bcc Na(111) on a bcc W(111) substrate, coincidence cell 4 | r2SCAN+rVV10 | work of separation 1.51 J m⁻² | d_min (film–substrate) 2.99 Å | Φ(film) − Φ(substrate) -1.57 eV
monoclinic S8 Sb5 Tl1 [No. 7] | r2SCAN+rVV10 | ΔEf -0.35 eV atom⁻¹
L21 HfAu2In, Cd incorporated on the In sublattice (Cd_In), 1 in 8 | SCAN+rVV10 (remark: doubtful: it includes the strain energy of another functional's geometry) | ΔE_sub -0.24 eV
monoclinic Cl2 F2 In2 Mn1 [No. 12] | r2SCAN+U+rVV10 | energy above hull (E_hull) 28 meV atom⁻¹ | ρ 4.35 g/cm^3